{"compound": "zinc-blende BeTe(110) on a tetragonal Bi2O2Te(103) substrate", "method": "r²SCAN+rVV10", "work of interfacial separation [J m-2]": 0.87, "minimum interfacial distance [angstrom]": 1.49, "interfacial dipole energy [eV]": 0.88}
{"compound": "TiSi2(010) [Cmcm] on a cubic BeS(110) substrate", "method": "r²SCAN+rVV10", "remark": "this method failed a lab check: work of separation", "work of interfacial separation [J m-2]": 1.07}